Calculated properties

1. K₂CaTa₂O₇ [I4/mmm]: SevenNet-0 (machine-learned potential) shear modulus (Hill average) 52.40 GPa, Young's modulus (Hill average) 132.7 GPa, elastic constant C11 272.9 GPa, elastic constant C12 47.66 GPa, elastic constant C13 42.32 GPa, elastic constant C33 113.4 GPa
2. Ba₄Mn₃ThO₁₂ [R3̄m]: r²SCAN+U energy above hull 10 meV/atom, density 6.58 g/cm³, formation energy with spin-orbit coupling -2.853 eV/atom